DFT results

| crystal | space group | system | functional | remark | result |
|---|---|---|---|---|---|
| (102) tetragonal Ba2CoF6 surface | #139 | terminated by half a layer of F, with Ba beneath | r2SCAN+U | - | filled surface states above valence top 0.23 eV; empty surface states below conduction bottom 0.32 eV; tensile surface stress averaged over directions 0.7 N/m |
| Ti2Mn2RhIrGa2 | P-4m2 | - | r2SCAN | - | field gradient Vzz (Ga) -1.58 ×10²¹ V/m²; field gradient's asymmetry (Ga) 0.17; quadrupole coupling size (Ga) 6.54 MHz; highest NQR line (Ga) 3.29 MHz |
| hexagonal YPt2Al3 | #191 | - | r2SCAN | - | resistivity times mean free path along worst axis 21.9 ×10⁻¹⁶ Ω m² |
| triclinic Ca4TiN4 | #2 | uniaxial [001] strain of -2% | HSE06 | - | computed smallest direct gap 2.655 eV |
| R-3m PdCoO2(0001) on P-4m2 InGaAs2(100) [zincblende (110)], fit 4 | - | - | r2SCAN+rVV10 | this method failed a lab check: work of separation | work of separation 3.07 J/m² |
| trigonal GaB2N2P | #156 | - | PBEsol | doubtful: the gap is so narrow that the bands may be inverted | hole mass (harmonic mean over directions) 0.380 m_e |
| orthorhombic cesium lead bromide | - | - | r2SCAN+rVV10 | - | computed band gap 2.34 eV |
| F-43m AlAs(110) on P-4m2 AlGaAs2(112) [zincblende (110)], fit 4 | - | - | r2SCAN+rVV10 with dielectric-dependent hybrid r2SCAN band edges | this method missed its lab check | valence offset (film less substrate) -0.33 eV; conduction offset (film less substrate) 0.06 eV |
| SrCuTe0.5S0.5F | #129 | random substitutional alloy | HSE06 | The cell didn't keep the structure that is given, since its atoms moved up to 1.4 Å from their sites, so its values are those of a distorted form | computed band gap 2.51 eV |
| cubic CoFe7 | #225 | - | HSE06 | - | density of states within about 0.2 eV of the Fermi level 0.656 states/eV per atom; spin polarisation near the Fermi level -63.50 %; largest spin moment on one atom 3.186 μB |
| monoclinic tellurium dioxide | #5 | - | r2SCAN | signs depend on the cell's orientation | ions' part of the Pockels coefficient (r43) -11.1 pm/V; ions' part of the Pockels coefficient (r22) -5.65 pm/V; ions' part of the Pockels coefficient (r61) -5.84 pm/V; ions' part of the Pockels coefficient (r41) -5.47 pm/V; ions' part of the Pockels coefficient (r63) -4.13 pm/V; ions' part of the Pockels coefficient (r32) -2.43 pm/V |
| F-43m ZnSe(110) on R-3 CaSnO3(10-14) | - | - | r2SCAN+rVV10 with HSE06 band edges | - | valence offset (film less substrate) 2.19 eV; conduction offset (film less substrate) -0.274 eV |
| cubic zinc peroxide | #205 | temperature: 600, bands: hse06, doping: 21 | Boltzmann transport at a constant relaxation time (r2SCAN's bands fitted to HSE06's, with spin-orbit coupling) | - | Seebeck coefficient with 10²¹ holes per cm³ at 600 K from the bands alone 151 μV/K; conductivity mass with 10²¹ holes per cm³ at 600 K 1.28 mₑ; complexity factor with 10²¹ holes per cm³ at 600 K 3.7; peak power factor with holes at 600 K for 10 fs 50.0 μW/(cm K²); peak power factor with holes at 600 K for 10 fs along the best axis 50.0 μW/(cm K²); ratio of the best axis's peak power factor with holes at 600 K to the worst axis's at that doping 1.0 |
| tetragonal Hg2CdZnSe4 | #82 | temperature: 300 | r2SCAN+rVV10 | - | lattice thermal conductivity in its best direction at 300 K by the Boltzmann equation in r2SCAN 0.58 W/(m K); mean lattice thermal conductivity with one isotope of each element at 300 K by the Boltzmann equation in r2SCAN 0.57 W/(m K); share of the heat-carrying phonons' scattering that is by four-phonon collisions in r2SCAN with dispersion forces at 300 K 37 %; free path beyond which half of the heat is carried at 300 K by the Boltzmann equation in r2SCAN 6.8 nm; lattice thermal conductivity along a at 300 K by the Boltzmann equation in r2SCAN 0.58 W/(m K); lattice thermal conductivity along b at 300 K by the Boltzmann equation in r2SCAN 0.58 W/(m K) |
| cubic YNiSb | #216 | H interstitial defect (H_i), at the chemical potential limit most favorable to the defect | r2SCAN with HSE06 band edges | further charges may be stable | formation energy with Fermi level at valence band top (charge +1) 1.23 eV; formation energy with Fermi level at valence band top (charge -1) 1.98 eV |
| ZrS2Br2 | - | Cl substituting for Br in a sheet, 25% Cl | TASK | - | computed widest gap near the Fermi level 2.258 eV; computed gap between filled and empty levels 2.258 eV |
| monoclinic Fr2NaAsO4 | #11 | - | r2SCAN | - | energy above hull 0.0 meV/atom; density 6.23 g/cm³; formation energy with spin-orbit coupling -1.833 eV/atom |
| tetragonal zinc thiogallate | #111 | Zn-on-Ga antisite defect (ZnGa), at the chemical potential limit most favorable to the defect | r2SCAN with HSE06 band edges | further charges may be stable | formation energy with Fermi level in mid gap 0.36 eV |
| rhombohedral Sr3Bi2O8 | #166 | - | PBEsol | doubtful | mean electronic relative permittivity 4.586; long-wavelength refractive index (mean over directions) 2.142 |
| orthorhombic germanium disulfide | #72 | at 600 kelvin | r2SCAN+rVV10 | - | lattice thermal conductivity 3.0 W/(m K); isotopically pure lattice thermal conductivity 3.1 W/(m K); lattice thermal conductivity in 100 nm grains 2.6 W/(m K); lattice thermal diffusivity 2.0 mm²/s; isochoric heat capacity 1.55 MJ/(m³ K); heat capacity weighted anharmonic linewidth percent of frequency 5.5 |
| rhombohedral Ba3SeO6 | #148 | - | LDA | doubtful | hole mass (harmonic mean over directions) 2.627 m_e |
| triclinic In5GaAs3PSb2 | #1 | - | HSE06 | - | computed band gap 0.32 eV |
| monoclinic Hf2PdAu6 | #12 | - | r2SCAN | - | states at Fermi level with spin-orbit coupling 0.36 per eV per atom |
| orthorhombic Hf4IrZn3 | #47 | - | HSE06 | - | volume 17.8 Å³/atom |
| monoclinic HgAuTeF | #11 | - | r2SCAN | - | magnetic moment 0.00 μB/atom |
| hexagonal Y3RhPd2In3 | #189 | - | r2SCAN | - | field gradient Vzz (In) -0.92 ×10²¹ V/m²; field gradient's asymmetry (In) 0.66; quadrupole coupling size (In) 17.2 MHz; highest NQR line (In) 2.76 MHz |
| tetragonal TiTa2NbC4 | #123 | neutral Nb-on-Ti antisite defect (NbTi), 32-atom host supercell | HSE06 | - | density of states within about 0.4 eV of the Fermi level 0.268 states/eV per atom |
| hexagonal LuIrAl | #189 | biaxial ε_∥ = -3.6%, (0001) plane | r2SCAN | - | density of states within about 0.2 eV of the Fermi level 0.727 states/eV per atom; mean in-plane stress, positive in tension -2.421 GPa |
| a-Si0.856N0.144:H (10 at.% H, 2.228 g/cm3) | - | - | r2SCAN with HSE06's shift | a learned potential made the glass; this method failed a lab check: refractive index | refractive index at 633 nm 3.843 |
| ErSi/In2AsP(001) metal-semiconductor junction | - | - | r2SCAN with HSE06 band edges | this method failed a lab check: a barrier's change between two contacts on one III–V crystal; this method failed a lab check: a barrier's change between two nitrides or other such compounds on Si or Ge; 4f levels left out | electron barrier -0.27 eV; hole barrier 1.02 eV |
| rhombohedral Ca2Pd6As | #166 | - | r2SCAN | - | mean Bader charge (Ca) 1.41 e; mean Bader charge (Pd) -0.46 e; mean Bader charge (As) -0.06 e |
| triclinic MnFeTi2O6 | #1 | - | HSE06 | - | electronic permittivity 5.14; refractive index 2.27; birefringence 0.177; reflectance below the gap 0.150; electronic polarisability 14.9 Å³ per formula unit |